Simulation summary

compound, symmetry, functional, result
Sr2Pd2Si, C2/c, DFT-r2SCAN, mean Bader basin volume V_Bader of Sr 19.9 Å^3; mean Bader basin volume V_Bader of Pd 26.7 Å^3; mean Bader basin volume V_Bader of Si 24.4 Å^3
Hf2Ni3P3, Pnma, DFT-r2SCAN, mean Bader basin volume V_Bader of Hf 12.7 Å^3; mean Bader basin volume V_Bader of Ni 11.0 Å^3; mean Bader basin volume V_Bader of P 16.9 Å^3
Pd3CuAg2, Cmmm, DFT-r2SCAN, mean Bader basin volume V_Bader of Pd 16.2 Å^3; mean Bader basin volume V_Bader of Cu 11.5 Å^3; mean Bader basin volume V_Bader of Ag 15.4 Å^3
AuInSe2, P-42_1m, r2SCAN+rVV10, mean Bader basin volume V_Bader of Au 28.0 Å^3; mean Bader basin volume V_Bader of In 19.4 Å^3; mean Bader basin volume V_Bader of Se 29.9 Å^3
Ga5Al3, C2/m, DFT-r2SCAN, mean Bader basin volume V_Bader of Ga 18.5 Å^3; mean Bader basin volume V_Bader of Al 14.1 Å^3
Tm5Ir3, P63/mcm, DFT-r2SCAN, mean Bader basin volume V_Bader of Tm 16.5 Å^3; mean Bader basin volume V_Bader of Ir 31.1 Å^3
Y2Pd2Pt4P, I4/mmm, DFT-r2SCAN, mean Bader basin volume V_Bader of Y 13.9 Å^3; mean Bader basin volume V_Bader of Pd 17.9 Å^3; mean Bader basin volume V_Bader of Pt 21.1 Å^3; mean Bader basin volume V_Bader of P 10.9 Å^3
H2I3, Fdd2, r2SCAN+rVV10, mean Bader basin volume V_Bader of H 10.8 Å^3; mean Bader basin volume V_Bader of I 43.0 Å^3
NiRu2Ir6, C2/m, DFT-r2SCAN, mean Bader basin volume V_Bader of Ni 9.9 Å^3; mean Bader basin volume V_Bader of Ru 12.7 Å^3; mean Bader basin volume V_Bader of Ir 14.6 Å^3
Pd7InBi2Sb2, C2/m, DFT-r2SCAN, mean Bader basin volume V_Bader of Pd 18.6 Å^3; mean Bader basin volume V_Bader of In 15.0 Å^3; mean Bader basin volume V_Bader of Bi 26.3 Å^3; mean Bader basin volume V_Bader of Sb 24.6 Å^3
FrTlPb, Cm, DFT-r2SCAN, mean Bader basin volume V_Bader of Fr 50.7 Å^3; mean Bader basin volume V_Bader of Tl 42.9 Å^3; mean Bader basin volume V_Bader of Pb 45.4 Å^3
Pd5Sb2Te2, C2/m, DFT-r2SCAN, mean Bader basin volume V_Bader of Pd 19.1 Å^3; mean Bader basin volume V_Bader of Sb 21.7 Å^3; mean Bader basin volume V_Bader of Te 27.6 Å^3
Ra2LuPoO6, Fm-3m, DFT-r2SCAN, mean Bader basin volume V_Bader of Ra 26.3 Å^3; mean Bader basin volume V_Bader of Lu 11.4 Å^3; mean Bader basin volume V_Bader of Po 13.4 Å^3; mean Bader basin volume V_Bader of O 14.5 Å^3
Zr6TiRh5, Immm, DFT-r2SCAN, mean Bader basin volume V_Bader of Zr 14.4 Å^3; mean Bader basin volume V_Bader of Ti 13.9 Å^3; mean Bader basin volume V_Bader of Rh 23.1 Å^3
La2RhGe6, P-3m1, DFT-r2SCAN, mean Bader basin volume V_Bader of La 21.2 Å^3; mean Bader basin volume V_Bader of Rh 19.1 Å^3; mean Bader basin volume V_Bader of Ge 19.9 Å^3
Ca3AgGa, Cmcm, DFT-r2SCAN, mean Bader basin volume V_Bader of Ca 17.9 Å^3; mean Bader basin volume V_Bader of Ag 43.7 Å^3; mean Bader basin volume V_Bader of Ga 43.4 Å^3
YNi4Cu8, I4/mmm, DFT-r2SCAN, mean Bader basin volume V_Bader of Y 14.1 Å^3; mean Bader basin volume V_Bader of Ni 12.0 Å^3; mean Bader basin volume V_Bader of Cu 12.5 Å^3
ScCo4B4, P4_2/nmc, DFT-r2SCAN, mean Bader basin volume V_Bader of Sc 9.6 Å^3; mean Bader basin volume V_Bader of Co 10.2 Å^3; mean Bader basin volume V_Bader of B 8.0 Å^3
YRu2P2, I4/mmm, DFT-r2SCAN, mean Bader basin volume V_Bader of Y 14.3 Å^3; mean Bader basin volume V_Bader of Ru 16.2 Å^3; mean Bader basin volume V_Bader of P 15.5 Å^3
K2Sn2S3, I2_13, r2SCAN+rVV10, mean Bader basin volume V_Bader of K 21.5 Å^3; mean Bader basin volume V_Bader of Sn 34.9 Å^3; mean Bader basin volume V_Bader of S 35.4 Å^3
TlAgTiBr6, P312, r2SCAN+rVV10, mean Bader basin volume V_Bader of Tl 32.0 Å^3; mean Bader basin volume V_Bader of Ag 20.1 Å^3; mean Bader basin volume V_Bader of Ti 9.3 Å^3; mean Bader basin volume V_Bader of Br 36.3 Å^3
CrRu3, Imm2, DFT-r2SCAN, mean Bader basin volume V_Bader of Cr 9.9 Å^3; mean Bader basin volume V_Bader of Ru 14.5 Å^3
Ti2NiCu3, Fddd, DFT-r2SCAN, mean Bader basin volume V_Bader of Ti 10.2 Å^3; mean Bader basin volume V_Bader of Ni 15.3 Å^3; mean Bader basin volume V_Bader of Cu 13.7 Å^3
KGaSe2, C2/c, r2SCAN+rVV10, mean Bader basin volume V_Bader of K 22.0 Å^3; mean Bader basin volume V_Bader of Ga 14.2 Å^3; mean Bader basin volume V_Bader of Se 37.8 Å^3
VRh2, Pnma, DFT-r2SCAN, mean Bader basin volume V_Bader of V 8.9 Å^3; mean Bader basin volume V_Bader of Rh 16.0 Å^3
Sr3Sn2Bi4, C2/c, r2SCAN+rVV10, mean Bader basin volume V_Bader of Sr 22.1 Å^3; mean Bader basin volume V_Bader of Sn 38.5 Å^3; mean Bader basin volume V_Bader of Bi 45.1 Å^3
TiGa6, P6_3/mmc, DFT-r2SCAN, mean Bader basin volume V_Bader of Ti 10.7 Å^3; mean Bader basin volume V_Bader of Ga 18.0 Å^3
ErRh3B2, P6/mmm, DFT-r2SCAN, mean Bader basin volume V_Bader of Er 14.4 Å^3; mean Bader basin volume V_Bader of Rh 15.9 Å^3; mean Bader basin volume V_Bader of B 7.8 Å^3
C6H8Br2Cl4N4Pd, C2/c, r2SCAN+rVV10, mean Bader basin volume V_Bader of Pd 22.2 Å^3; mean Bader basin volume V_Bader of C 9.4 Å^3; mean Bader basin volume V_Bader of N 13.9 Å^3; mean Bader basin volume V_Bader of H 4.0 Å^3; mean Bader basin volume V_Bader of Br 35.8 Å^3; mean Bader basin volume V_Bader of Cl 31.1 Å^3
SnHPO3, Cc, r2SCAN+rVV10, mean Bader basin volume V_Bader of Sn 24.5 Å^3; mean Bader basin volume V_Bader of H 10.6 Å^3; mean Bader basin volume V_Bader of P 3.6 Å^3; mean Bader basin volume V_Bader of O 15.0 Å^3
La2AgScSe5, Cmc21, r2SCAN+rVV10, mean Bader basin volume V_Bader of Ag 19.9 Å^3; mean Bader basin volume V_Bader of La 21.7 Å^3; mean Bader basin volume V_Bader of Sc 11.1 Å^3; mean Bader basin volume V_Bader of Se 29.4 Å^3
Mg6AgAu5, Cmmm, DFT-r2SCAN, mean Bader basin volume V_Bader of Mg 5.8 Å^3; mean Bader basin volume V_Bader of Ag 25.3 Å^3; mean Bader basin volume V_Bader of Au 30.2 Å^3